DFT results

formula	space group	functional	conventional cell volume [Å³]	number of atoms in the cell
Pd$_{3}$TaTi$_{2}$Si$_{2}$Ge	Pm, #6	DFT-PBEsol	133.4	9